Computed values

According to GW (G0W0@r2SCAN), SnBeAg$_{2}$Se$_{4}$ [I-4] has a Z factor at the valence band edge of 0.75 and a QP renormalization factor Z$_{CBM}$ of 0.78. According to GW (G0W0@r2SCAN), Cu$_{2}$BaSe$_{2}$ [I4/mmm] has a Z factor at the valence band edge of 0.72 and a QP renormalization factor Z$_{CBM}$ of 0.78. At the GW (G0W0@r2SCAN) level, Cu2BeSnS4 [I-42m] shows a Z factor at the valence band edge of 0.68 and a QP renormalization factor Z$_{CBM}$ of 0.74. According to GW (G0W0@r2SCAN), Ag2In2SeS3 [C2] has a Z factor at the valence band edge of 0.75 and a QP renormalization factor Z$_{CBM}$ of 0.79. At the GW (G0W0@HSE06) level, Ag$_{3}$SbSe$_{4}$ [I-42m] shows a Z factor at the valence band edge of 0.72 and a QP renormalization factor Z$_{CBM}$ of 0.74. According to GW (G0W0@r2SCAN), BaLaCuSeS2 [Cmcm] has a Z factor at the valence band edge of 0.72 and a QP renormalization factor Z$_{CBM}$ of 0.79.